First-principles data

Task: estimate the r2SCAN+DMFT at 600 K with a fixed double counting, paramagnetic, from the conductivity under 0.5 eV result for tetragonal MnAu₄ (I4/m).
Answer: plasma energy of the conductivity under 0.5 eV by DMFT 4.64 eV

Q: What does r2SCAN+DMFT at 600 K with a fixed double counting, paramagnetic, from the conductivity under 0.5 eV give for tetragonal MnAlSn (P4/nmm)?
A: The plasma energy of the conductivity under 0.5 eV by DMFT is 2.67 eV.